Computed values

With MACE-MPA-0 (machine-learned potential), we obtain for Cu3S4 (space group Fd-3m) a unit cell volume of 936.9 Å³ and a number of formula units Z of 8.
With DFT-PBE, we obtain for HfW3O8 (space group P1) a cell volume V of 129.4 Å³, a number of atoms in the cell of 12 and a volume per atom of 10.78 Å³.
With DFT-HSE06, we obtain for ZrAl2Si (space group Cmcm) a unit-cell volume of 266.4 Å³, a number of atoms in the cell of 16 and a volume per atom of 16.65 Å³.
Calculations on Ga4ISe2S (space group Cm) with DFT-PBE (remark: doubtful) yield a unit cell volume (Z = 2) of 453.3 Å³.
With PET-MAD-S 1.6 (machine-learned potential), we obtain for Y2Zn3 (space group Cmcm) a cell volume V (Z = 4) of 425.9 Å³.
Calculations on C14H28N2O8 (space group P-1) with r2SCAN+rVV10 yield a unit-cell volume of 398.8 Å³ and a number of atoms in the cell of 52.
Calculations on Cs2Au2Se3S (space group Amm2) with DFT-PBEsol yield a cell volume (16 atoms) of 490.1 Å³ and a volume per atom of 30.63 Å³.
With r2SCAN+D3(BJ), we obtain for ScPd2AgGa2 (space group P-3m1) a cell volume V (6 atoms) of 96.11 Å³.
Calculations on Mg2ZrSc5Ru4 (space group I4/mmm) with DFT-r2SCAN yield a conventional cell volume (Z = 2) of 457.0 Å³ and a volume per atom of 19.04 Å³.
With vdW-DF-cx, we obtain for TaSb2 (space group P4/nmm) a volume of the conventional unit cell of 135.2 Å³ and a number of formula units Z of 2.
Calculations on HfTi2Ni9 (space group P6_3/mmc) with DFT-r2SCAN yield a cell volume V (24 atoms) of 283.0 Å³.
Calculations on 4H diamond (C) with PET-OMat-S (machine-learned potential) yield a cell volume of 45.76 Å³, a number of atoms in the cell of 8 and a volume per atom of 5.720 Å³.
With DFT-HSE06, we obtain for RhSn10Ge4SbO32 (space group Cm) a unit-cell volume (96 atoms) of 1076 Å³.
With r2SCAN+D4, we obtain for PtAu2I4 (space group I4/m) a cell volume (Z = 2) of 559.2 Å³ and a volume per atom of 39.94 Å³.
Calculations on C9H8O2S (space group P2_1) with r2SCAN+rVV10 yield a volume of the unit cell of 400.8 Å³ and a number of formula units Z of 2.
With DFT-r2SCAN, we obtain for Na4ZnSb2 (space group R-3m) a volume of the conventional unit cell (hexagonal axes) of 673.6 Å³ and a number of formula units Z of 3.
With DFT-PBE, we obtain for Pt3Fe (space group C2/m) (remark: not the ground state) a unit cell volume (Z = 2) of 119.9 Å³.
Calculations on Pb3Hf2ZrO9 (space group P3m1) with DFT-PBEsol yield a unit cell volume of 215.0 Å³ and a number of atoms in the cell of 15.
Calculations on AuAg2In (space group I4/mmm) with DFT-PBEsol yield a unit-cell volume of 142.2 Å³ and a number of formula units Z of 2.
Calculations on CsRbSe3 (space group Cmc2_1) with DFT-r2SCAN yield a unit-cell volume of 732.8 Å³ and a number of formula units Z of 4.
With DFT-PBEsol, we obtain for Ir2Ni3Pt9Ag2 (space group I4/mmm) a conventional cell volume of 456.9 Å³, a number of atoms in the cell of 32 and a volume per atom of 14.28 Å³.
With DFT-PBEsol, we obtain for KCdCO3F (space group P-6m2) a conventional cell volume (7 atoms) of 97.68 Å³.
With SevenNet-l3i5 (machine-learned potential), we obtain for CoAuSi2 (space group Pmn21) a unit cell volume (Z = 2) of 118.1 Å³ and a volume per atom of 14.76 Å³.
Calculations on PdF2-type CoF2 with DFT-r2SCAN yield a unit-cell volume of 127.2 Å³ and a number of formula units Z of 4.
Calculations on CsKCa2As2 (space group Pmmm) with DFT-PBEsol yield a volume of the unit cell of 224.1 Å³ and a number of atoms in the cell of 6.
With DFT-PBEsol, we obtain for Nb29N49 (space group Cm) a cell volume of 2033 Å³ and a number of formula units Z of 2.
Calculations on LiTaSiO5 (space group Cc) with DFT-PBE yield a volume of the conventional unit cell of 394.6 Å³ and a number of formula units Z of 4.
With DFT-HSE06, we obtain for Mg2ZrIn (space group C2/m) a unit cell volume of 171.0 Å³, a number of atoms in the cell of 8 and a volume per atom of 21.38 Å³.
With DFT-r2SCAN, we obtain for RuRh2Pt6 (space group C2/m) a unit cell volume (Z = 2) of 266.6 Å³.
Calculations on Cu2Cd2N (space group P4/mmm) with DFT-PBE yield a conventional cell volume (5 atoms) of 81.21 Å³ and a volume per atom of 16.24 Å³.
With rev-vdW-DF2, we obtain for PbSiPAs (space group R3m) a volume of the conventional unit cell (hexagonal axes) of 281.6 Å³ and a number of atoms in the cell of 12.
Calculations on GaInAsSb (space group R3m) with PET-MAD-S 1.6 (machine-learned potential) yield a volume of the conventional unit cell (hexagonal axes, 12 atoms) of 343.7 Å³ and a volume per atom of 28.64 Å³.